CdxMg1−xGeAs2 (x = 0.25) (space group I-42d, #122), random alloy | HSE06 | energy gap to the conduction band edge at the zone-boundary point k = (0.5, 0.5, 0) 1.67 eV
Hf0.367Zr0.633S3 (space group P21/m), random alloy | HSE06 | Ec(Γ) − E_VBM 2.01 eV | energy gap to the conduction band edge at the zone-boundary point k = (0.5, 0, 0) 2.44 eV
ScxY1−xVO4 (x = 0.25) (space group I41/amd, #141), random alloy | HSE06 | separation between the VBM and the conduction-band edge close to wave vector (0, 0, 0.19) 4.53 eV
(BixTb1−x)2S3 (x = 0.25) (space group Pnma, #62), random alloy | HSE06 (remark: 4f levels left out) | separation between the VBM and the conduction-band edge close to wave vector (0.33, 0, 0) 2.15 eV
CdxMg1−xCN2 (x = 0.1) (space group R-3m, #166), random alloy | HSE06 | separation between the VBM and the conduction-band edge close to wave vector (0.46, 0, 0.84) 4.84 eV